Crystal & Symmetry & System & Method & Remark & Result \\
\hline
rhombohedral RhMgBa$_{3}$O$_{6}$ & No. 167 & - & HSE06 & - & sizes of the largest moments within atomic spheres (Rh) 0.59 μB \\
SiN$_{0.923}$ glass (ρ = 2.501 g/cm³) & - & - & r²SCAN+rVV10 & a learned potential made the glass & Young's modulus 171 GPa; mean bond length 1.866 Å; formation energy -0.776 eV/atom; pressure -5.5 GPa \\
hexagonal InPd$_{2}$Mg$_{4}$ & No. 194 & - & r2SCAN & - & absorption of a small sphere in water (400 to 700 nm) 16 μm²/μm³; absorption of a small sphere in water (700 to 1350 nm) 3.0 μm²/μm³ \\
triclinic Np$_{2}$TlK$_{2}$O$_{7}$ & No. 2 & - & r²SCAN+U & - & formation energy -2.58 eV/atom \\
MgZn2SSe2 & Cm & - & PET-MAD-S 1.6 (machine-learned potential) & - & volume 22.7 Å³/atom \\
rhombohedral AlMg$_{3}$La$_{4}$ & No. 166 & - & r2SCAN & - & field gradient Vzz (Al) -0.20 ×10²¹ V/m²; field gradient's asymmetry (Al) 0.00; quadrupole coupling size (Al) 0.724 MHz; highest NQR line (Al) 0.217 MHz \\
monoclinic ScAsS$_{3}$ & No. 11 & - & HSE06 & - & calculated band gap 1.44 eV \\
La3FeGe2 & Pnma & - & r2SCAN & - & site moments (Fe) 2.69 μB \\
orthorhombic Ga$_{3}$Rh$_{2}$Ca$_{3}$ & No. 62 & V$_\text{Ca}^{×}$, 4c site (0.2, 0.25, 0.12), under Ca-rich conditions & r2SCAN & - & unrelaxed formation energy 2.58 eV; change of net moment 0.0 μB \\
monoclinic Nb$_{2}$O$_{5}$ & No. 11 & for T = 600 K & r²SCAN+rVV10 & - & cubic forces at classical thermal displacements percent of harmonic 20; four phonon percent of heat carrying phonons scattering 14; tunnelling percent of conductivity 19 \\
monoclinic InAu$_{6}$CuBa$_{2}$ & No. 12 & - & r2SCAN & - & resistivity times mean free path along worst axis 45.3 ×10⁻¹⁶ Ω m² \\
rhombohedral KICl$_{2}$ & No. 166 & - & PBEsol & - & lowest optical phonon at the zone centre (negative if imaginary) 18.53 cm⁻¹; mean electronic relative permittivity 3.506; long-wavelength refractive index (mean over directions) 1.872; birefringence (extraordinary less ordinary index) 0.529 \\